MACE-MPA-0 (machine-learned potential) predicts that Hf2ZrTiO8 in Imm2 has an energy of mixing ΔE_mix (reference states: Hf3TiO8 and Zr3TiO8, both in space group Immm) of 1.950 meV per atom.